Simulation summary

## AgCdI3 (Cc)
DFT-LDA results
unit cell volume (Z = 4): 695.6 Å³

## Sr8Cd2In2Sn3Si (Fmm2)
PET-OMAD-S (machine-learned potential) results
unit cell volume: 2120 Å³
number of formula units Z: 4

## TiVMoSe5 (Pmn21)
r2SCAN+rVV10 results
unit cell volume (Z = 4): 654.1 Å³

## ordered Fe5Ga0.5Al2.5 (I422)
r2SCAN meta-GGA results
unit cell volume: 404.2 Å³
number of atoms in the cell: 32

## Na3TbHfO5 (C2/c)
r2SCAN meta-GGA results
unit cell volume: 2062 Å³
number of formula units Z: 16

## CoNiGa2 (Fm-3m)
r2SCAN meta-GGA results
unit cell volume: 191.0 Å³
number of formula units Z: 4

## RhCoPtAl3 (Immm)
DFT (PBEsol) results
unit cell volume: 312.9 Å³
number of formula units Z: 4

## KSrTiNbO6 (P4mm)
r2SCAN meta-GGA results
unit cell volume: 250.2 Å³
number of atoms in the cell: 20

## ferrous pyrophosphate (Fe2P2O7) (P21/c)
r2SCAN meta-GGA results
unit cell volume (22 atoms): 241.6 Å³
volume per atom: 10.98 Å³

## tungsten sulfoselenide (WSeS) (P-3m1)
r2SCAN+D4 results
unit cell volume (Z = 2): 116.9 Å³

## Pb2ZnTeO6 (Fm-3m)
r2SCAN+rVV10 results
unit cell volume: 506.8 Å³
number of formula units Z: 4

## Ni3Cd4 (C2/m)
DFT (PBE) results
unit cell volume (14 atoms): 249.1 Å³
volume per atom: 17.79 Å³

## AgCuAl2 (P-6m2)
DFT-LDA results
unit cell volume: 57.52 Å³
number of atoms in the cell: 4

## LiZn2BS4 (I-42m)
r2SCAN meta-GGA results
unit cell volume: 276.5 Å³
number of atoms in the cell: 16

## MgZrNi2 (Fm-3m)
r2SCAN meta-GGA results
unit cell volume: 239.3 Å³
number of atoms in the cell: 16

## TaRhCo2 (P4/mmm)
PET-OMat-S (machine-learned potential) results
unit cell volume (4 atoms): 51.96 Å³

## Mg3LiHg2 (P4/mmm)
r2SCAN meta-GGA results
unit cell volume: 120.3 Å³
number of atoms in the cell: 6
volume per atom: 20.05 Å³

## Pb2HgS2Cl2 (C2/m)
HSE06 hybrid DFT results
unit cell volume: 442.0 Å³
number of formula units Z: 2

## HfGaSb (P4/nmm)
r2SCAN+rVV10 results
unit cell volume: 125.8 Å³
number of formula units Z: 2
volume per atom: 20.97 Å³

## YNiC2 (Amm2)
rev-vdW-DF2 results
unit cell volume (8 atoms): 96.40 Å³
volume per atom: 12.05 Å³

## β-quartz GeO2 (P6222)
SevenNet-0 (machine-learned potential) results
unit cell volume (9 atoms): 150.9 Å³

## CrMnF6 (R-3)
SevenNet-0 (machine-learned potential) results
unit cell volume (hexagonal axes): 322.4 Å³
number of formula units Z: 3
volume per atom: 13.43 Å³

## SrCa4O5 (R-3m)
r2SCAN meta-GGA results
unit cell volume (hexagonal axes): 432.9 Å³
number of formula units Z: 3

## magnesium metavanadate (MgV2O6) (C2/m)
r2SCAN meta-GGA results
remark: doubtful: a label or description may not fit the structure that was computed
unit cell volume (18 atoms): 233.2 Å³
volume per atom: 12.96 Å³